## L21 AlNbRu₂, titanium dopant on an aluminum site (TiAl), 1 of 8 replaced
rMS-RPBEl results
density of states N(E) averaged over approximately EF ± 0.4 eV: 0.203 states/eV per atom

## hexagonal Mg₃Pd₂Y in No. 191
DFT (r2SCAN) results
Y 4d projected DOS at the Fermi level (states/eV per Y atom): 1.26
Pd 4d projected DOS at the Fermi level (states/eV per Pd atom): 0.11